Simulation summary

* orthorhombic Ag2GeO3(001) covered by cubic ZnSe(110): r2SCAN+rVV10 work of separation 1.16 J/m², shortest distance across 1.90 Å, interface dipole -0.358 eV
* tetragonal Pb2TiSiO6 (P4/mmm): MACE-MPA-0 (machine-learned potential) elastic constant C44 114.9 GPa, Poisson's ratio (Hill average) 0.275, longitudinal speed of sound in a polycrystal 6.054 km/s, transverse speed of sound in a polycrystal 3.375 km/s, elastic Debye temperature 493.2 K
* orthorhombic cesium ruthenium oxide (Cs3RuO3) (Cmcm): r2SCAN+rVV10 bulk modulus 32 GPa
* cubic Zr-Ni-Ru-Al compound ZrNiRuAl (F-43m): r2SCAN formation energy -0.6 eV per atom